Computed values

compound, space group, functional, narrowing of the bands at the Fermi level by G0W0 from r2SCAN [%], occupied bandwidth by G0W0 from r2SCAN [eV], quasiparticle weight Z at the Fermi level by G0W0 from r2SCAN
S2Ta, "P63/mmc, hexagonal", G0W0 from r2SCAN, -2, 6.61, 0.642